DFT results

Crystal	Symmetry	Functional	Result
NiPu<sub>2</sub>O<sub>8</sub> (nickel plutonium oxide)	C2/m	r²SCAN	electron effective mass m<sub>n</sub>* (density of states) 1.3 m₀; N<sub>C</sub> (300 K) 3.5e+19 cm⁻³; E(next same-spin CB) − E(lowest CB) 0.24 eV; separation between the spin-up and spin-down conduction band minima 0.52 eV; hole effective mass 2.6 m₀; density-of-states mass m<sub>d</sub>* for holes 1.7 m₀
TlPbPmBr<sub>6</sub> (thallium lead promethium bromide)	P-31c	r2SCAN+rVV10	electron effective mass m<sub>n</sub>* (density of states) 5.3 m₀; N<sub>C</sub> (300 K) 3e+20 cm⁻³; energy separation between the two lowest conduction bands 0.00 eV; hole effective mass 1.0 m₀; density-of-states mass m<sub>d</sub>* for holes 0.98 m₀; valence-band effective DOS at room temperature 2.4e+19 cm⁻³
CoP<sub>4</sub>O<sub>12</sub>	P2<sub>1</sub>	r2SCAN+U	electron effective mass m<sub>n</sub>* (density of states) 15 m₀; N<sub>C</sub> (300 K) 1.4e+21 cm⁻³; E(next same-spin CB) − E(lowest CB) 0.00 eV; hole effective mass 8.1 m₀; density-of-states mass m<sub>d</sub>* for holes 7.0 m₀; valence-band effective DOS at room temperature 4.6e+20 cm⁻³
Ra<sub>3</sub>VO<sub>5</sub> (radium vanadium oxide)	I4/mcm	r2SCAN+U	electron effective mass m<sub>n</sub>* (density of states) 5.4 m₀; N<sub>C</sub> (300 K) 3.1e+20 cm⁻³; E(next same-spin CB) − E(lowest CB) 0.47 eV; hole effective mass 37 m₀; density-of-states mass m<sub>d</sub>* for holes 23 m₀; valence-band effective DOS at room temperature 2.8e+21 cm⁻³
Ca<sub>2</sub>BiGaO<sub>6</sub> (calcium bismuth gallium oxide)	P2<sub>1</sub>/c	r²SCAN	electron effective mass m<sub>n</sub>* (density of states) 0.62 m₀; N<sub>C</sub> (300 K) 1.2e+19 cm⁻³; energy separation between the two lowest conduction bands 1.43 eV; hole effective mass 3.9 m₀; density-of-states mass m<sub>d</sub>* for holes 6.5 m₀; valence-band effective DOS at room temperature 4.2e+20 cm⁻³
SrAgPuS<sub>3</sub> (strontium silver plutonium sulfide)	Cmcm	r²SCAN	electron effective mass m<sub>n</sub>* (density of states) 11 m₀; N<sub>C</sub> (300 K) 8.7e+20 cm⁻³; E(next same-spin CB) − E(lowest CB) 0.00 eV; separation between the spin-up and spin-down conduction band minima 1.04 eV; hole effective mass 0.91 m₀; density-of-states mass m<sub>d</sub>* for holes 0.76 m₀
hexagonal Gd₃ZnAlS₇	P6₃	r²SCAN	electron effective mass m<sub>n</sub>* (density of states) 13 m₀; N<sub>C</sub> (300 K) 1.2e+21 cm⁻³; E(next same-spin CB) − E(lowest CB) 0.01 eV; hole effective mass 1.2 m₀; density-of-states mass m<sub>d</sub>* for holes 1.6 m₀; valence-band effective DOS at room temperature 5.1e+19 cm⁻³
Cu2Mn3Ti(PO4)6	P1	r2SCAN+U	electron effective mass m<sub>n</sub>* (density of states) 5.8 m₀; N<sub>C</sub> (300 K) 3.5e+20 cm⁻³; E(next same-spin CB) − E(lowest CB) 0.41 eV; separation between the spin-up and spin-down conduction band minima 1.76 eV; hole effective mass 8.1 m₀; density-of-states mass m<sub>d</sub>* for holes 5.7 m₀
C<sub>14</sub>H<sub>28</sub>CoN<sub>2</sub>O<sub>16</sub>P<sub>4</sub>	P-1	r2SCAN+rVV10	electron effective mass m<sub>n</sub>* (density of states) 13 m₀; N<sub>C</sub> (300 K) 1.1e+21 cm⁻³; E(next same-spin CB) − E(lowest CB) 1.10 eV; separation between the spin-up and spin-down conduction band minima 1.10 eV; density-of-states mass m<sub>d</sub>* for holes 13 m₀; valence-band effective DOS at room temperature 1.2e+21 cm⁻³
Fr<sub>3</sub>(B<sub>12</sub>H<sub>12</sub>)I	R-3m	r²SCAN	electron effective mass m<sub>n</sub>* (density of states) 0.40 m₀; N<sub>C</sub> (300 K) 6.3e+18 cm⁻³; energy separation between the two lowest conduction bands 0.72 eV; hole effective mass 1.4 m₀; density-of-states mass m<sub>d</sub>* for holes 11 m₀; valence-band effective DOS at room temperature 9.3e+20 cm⁻³
Rb<sub>2</sub>LiLuCl<sub>6</sub> (rubidium lithium lutetium chloride)	Fm-3m	r2SCAN+rVV10	electron effective mass m<sub>n</sub>* (density of states) 3.2 m₀; N<sub>C</sub> (300 K) 1.5e+20 cm⁻³; energy separation between the two lowest conduction bands 0.00 eV; hole effective mass 2.0 m₀; density-of-states mass m<sub>d</sub>* for holes 7.7 m₀; valence-band effective DOS at room temperature 5.4e+20 cm⁻³
Si(SeO<sub>3</sub>)<sub>2</sub>	P2<sub>1</sub>/c	r²SCAN	electron effective mass m<sub>n</sub>* (density of states) 5.8 m₀; N<sub>C</sub> (300 K) 3.5e+20 cm⁻³; energy separation between the two lowest conduction bands 0.00 eV; hole effective mass 5.3 m₀; density-of-states mass m<sub>d</sub>* for holes 8.7 m₀; valence-band effective DOS at room temperature 6.5e+20 cm⁻³
AgCuInF<sub>6</sub> (silver copper indium fluoride)	C2/c	r²SCAN	electron effective mass m<sub>n</sub>* (density of states) 23 m₀; N<sub>C</sub> (300 K) 2.7e+21 cm⁻³; E(next same-spin CB) − E(lowest CB) 0.94 eV; hole effective mass 5.9 m₀; density-of-states mass m<sub>d</sub>* for holes 6.6 m₀; valence-band effective DOS at room temperature 4.3e+20 cm⁻³
Cs4Pb3Cl10	I4/mmm	r2SCAN+rVV10	electron effective mass m<sub>n</sub>* (density of states) 0.90 m₀; N<sub>C</sub> (300 K) 2.1e+19 cm⁻³; energy separation between the two lowest conduction bands 0.00 eV; hole effective mass 0.36 m₀; density-of-states mass m<sub>d</sub>* for holes 0.63 m₀; valence-band effective DOS at room temperature 1.3e+19 cm⁻³
Na2CaVCl6	R3	r2SCAN+U	electron effective mass m<sub>n</sub>* (density of states) 9.0 m₀; N<sub>C</sub> (300 K) 6.8e+20 cm⁻³; E(next same-spin CB) − E(lowest CB) 0.00 eV; separation between the spin-up and spin-down conduction band minima 0.84 eV; hole effective mass 16 m₀; density-of-states mass m<sub>d</sub>* for holes 13 m₀
C<sub>14</sub>H<sub>18</sub>N<sub>4</sub>O<sub>3</sub>	P-1	r2SCAN+rVV10	electron effective mass m<sub>n</sub>* (density of states) 6.4 m₀; N<sub>C</sub> (300 K) 4.1e+20 cm⁻³; energy separation between the two lowest conduction bands 0.32 eV; hole effective mass 11 m₀; density-of-states mass m<sub>d</sub>* for holes 9.4 m₀; valence-band effective DOS at room temperature 7.2e+20 cm⁻³
Ag<sub>5</sub>CuF<sub>8</sub> (silver copper fluoride)	I-4	r²SCAN	electron effective mass m<sub>n</sub>* (density of states) 9.8 m₀; N<sub>C</sub> (300 K) 7.7e+20 cm⁻³; E(next same-spin CB) − E(lowest CB) 1.02 eV; separation between the spin-up and spin-down conduction band minima 0.92 eV; hole effective mass 3.9 m₀; density-of-states mass m<sub>d</sub>* for holes 2.7 m₀
ReBr<sub>2</sub>Cl<sub>2</sub>	C2/m	r2SCAN+rVV10	electron effective mass m<sub>n</sub>* (density of states) 3.2 m₀; N<sub>C</sub> (300 K) 1.4e+20 cm⁻³; E(next same-spin CB) − E(lowest CB) 0.07 eV; hole effective mass 3.1 m₀; density-of-states mass m<sub>d</sub>* for holes 3.3 m₀; valence-band effective DOS at room temperature 1.5e+20 cm⁻³
KNa<sub>3</sub>FeH<sub>6</sub> (potassium sodium iron hydride)	R-3m	r²SCAN	electron effective mass m<sub>n</sub>* (density of states) 0.47 m₀; N<sub>C</sub> (300 K) 8.2e+18 cm⁻³; energy separation between the two lowest conduction bands 1.12 eV; hole effective mass 12 m₀; density-of-states mass m<sub>d</sub>* for holes 25 m₀; valence-band effective DOS at room temperature 3.2e+21 cm⁻³
PbAt<sub>2</sub>	P6<sub>3</sub>mc	r2SCAN+rVV10	electron effective mass m<sub>n</sub>* (density of states) 0.26 m₀; N<sub>C</sub> (300 K) 3.3e+18 cm⁻³; energy separation between the two lowest conduction bands 0.33 eV; hole effective mass 0.69 m₀; density-of-states mass m<sub>d</sub>* for holes 0.65 m₀; valence-band effective DOS at room temperature 1.3e+19 cm⁻³
C<sub>8</sub>H<sub>14</sub>O<sub>8</sub>	P-1	r2SCAN+rVV10	electron effective mass m<sub>n</sub>* (density of states) 15 m₀; N<sub>C</sub> (300 K) 1.5e+21 cm⁻³; energy separation between the two lowest conduction bands 0.00 eV; hole effective mass 20 m₀; density-of-states mass m<sub>d</sub>* for holes 14 m₀; valence-band effective DOS at room temperature 1.3e+21 cm⁻³
MnV2O6	C2/m	r2SCAN+U	electron effective mass m<sub>n</sub>* (density of states) 7.5 m₀; N<sub>C</sub> (300 K) 5.1e+20 cm⁻³; E(next same-spin CB) − E(lowest CB) 0.01 eV; separation between the spin-up and spin-down conduction band minima 0.22 eV; hole effective mass 7.3 m₀; density-of-states mass m<sub>d</sub>* for holes 7.4 m₀
SrTi<sub>11</sub>O<sub>20</sub> (strontium titanium oxide)	P-1	r2SCAN+U	electron effective mass m<sub>n</sub>* (density of states) 7.2 m₀; N<sub>C</sub> (300 K) 4.8e+20 cm⁻³; E(next same-spin CB) − E(lowest CB) 0.01 eV; density-of-states mass m<sub>d</sub>* for holes 12 m₀; valence-band effective DOS at room temperature 9.9e+20 cm⁻³; energy separation to the next valence band of the same spin 0.08 eV
Cd<sub>3</sub>Te<sub>2</sub>Se	Cc	r2SCAN+rVV10	electron effective mass m<sub>n</sub>* (density of states) 0.093 m₀; N<sub>C</sub> (300 K) 7.2e+17 cm⁻³; energy separation between the two lowest conduction bands 1.15 eV; hole effective mass 0.65 m₀; density-of-states mass m<sub>d</sub>* for holes 1.1 m₀; valence-band effective DOS at room temperature 3e+19 cm⁻³
Li<sub>4</sub>Be<sub>3</sub>(PO<sub>4</sub>)<sub>3</sub>Cl sodalite	-	r²SCAN	electron effective mass m<sub>n</sub>* (density of states) 0.56 m₀; N<sub>C</sub> (300 K) 1.1e+19 cm⁻³; energy separation between the two lowest conduction bands 1.60 eV; hole effective mass 12 m₀; density-of-states mass m<sub>d</sub>* for holes 19 m₀; valence-band effective DOS at room temperature 2e+21 cm⁻³
monoclinic Cs₄UCl₇	C2/m	r2SCAN+U	electron effective mass m<sub>n</sub>* (density of states) 2.7 m₀; N<sub>C</sub> (300 K) 1.1e+20 cm⁻³; E(next same-spin CB) − E(lowest CB) 0.02 eV; separation between the spin-up and spin-down conduction band minima 0.56 eV; hole effective mass 27 m₀; density-of-states mass m<sub>d</sub>* for holes 18 m₀
Na<sub>2</sub>DyMoO<sub>4</sub>(PO<sub>4</sub>)	Ibca	r²SCAN	electron effective mass m<sub>n</sub>* (density of states) 5.4 m₀; N<sub>C</sub> (300 K) 3.1e+20 cm⁻³; energy separation between the two lowest conduction bands 0.00 eV; hole effective mass 13 m₀; density-of-states mass m<sub>d</sub>* for holes 11 m₀; valence-band effective DOS at room temperature 9e+20 cm⁻³
BaLuAgSe<sub>2</sub>S	Cmcm	r2SCAN+rVV10	electron effective mass m<sub>n</sub>* (density of states) 0.62 m₀; N<sub>C</sub> (300 K) 1.2e+19 cm⁻³; energy separation between the two lowest conduction bands 0.41 eV; hole effective mass 0.64 m₀; density-of-states mass m<sub>d</sub>* for holes 0.69 m₀; valence-band effective DOS at room temperature 1.4e+19 cm⁻³
Li6Zr2O7	C2/c	r²SCAN	electron effective mass m<sub>n</sub>* (density of states) 1.9 m₀; N<sub>C</sub> (300 K) 6.8e+19 cm⁻³; energy separation between the two lowest conduction bands 0.00 eV; hole effective mass 2.3 m₀; density-of-states mass m<sub>d</sub>* for holes 2.6 m₀; valence-band effective DOS at room temperature 1.1e+20 cm⁻³
NaOs<sub>2</sub>Br<sub>8</sub> (sodium osmium bromide)	P-1	r2SCAN+rVV10	electron effective mass m<sub>n</sub>* (density of states) 9.2 m₀; N<sub>C</sub> (300 K) 7e+20 cm⁻³; E(next same-spin CB) − E(lowest CB) 0.75 eV; hole effective mass 2.6 m₀; density-of-states mass m<sub>d</sub>* for holes 2.3 m₀; valence-band effective DOS at room temperature 8.7e+19 cm⁻³
BaHgSnS4	Ama2	r2SCAN+rVV10	electron effective mass m<sub>n</sub>* (density of states) 0.36 m₀; N<sub>C</sub> (300 K) 5.4e+18 cm⁻³; energy separation between the two lowest conduction bands 0.48 eV; hole effective mass 1.1 m₀; density-of-states mass m<sub>d</sub>* for holes 1.9 m₀; valence-band effective DOS at room temperature 6.6e+19 cm⁻³
Na<sub>3</sub>GdCl<sub>6</sub> (sodium gadolinium chloride)	R3	r2SCAN+rVV10	electron effective mass m<sub>n</sub>* (density of states) 33 m₀; N<sub>C</sub> (300 K) 4.8e+21 cm⁻³; E(next same-spin CB) − E(lowest CB) 0.05 eV; separation between the spin-up and spin-down conduction band minima 1.22 eV; hole effective mass 5.1 m₀; density-of-states mass m<sub>d</sub>* for holes 3.2 m₀